Computed values

Calculations on the Ta₂PtSe₇ bilayer with r²SCAN+rVV10 (remark: this method failed a lab check: work of separation) yield an interfacial work of separation of 0.342 J m⁻².
With r²SCAN+rVV10, we obtain for barium peroxide (110) covered by lanthanum oxyselenide (0001) a separation work of 0.641 J m⁻², a shortest interatomic distance across the interface of 2.61 Å and an interface dipole potential of 1.33 eV.
Calculations on NbAu₂(101̄0) covered by tantalum disilicide (101̄1), coincidence cell 2 with r²SCAN+rVV10 yield a separation work of 4.63 J m⁻², a shortest interatomic distance across the interface of 2.50 Å and a work function difference (film minus the substrate) of 0.565 eV.
With r²SCAN+rVV10, we obtain for Pm-3m FeCo(110) on Cmc21 MoP2(111) a separation work of 3.36 J m⁻², a shortest interatomic distance across the interface of 2.22 Å and a work function difference (film minus the substrate) of 0.11 eV.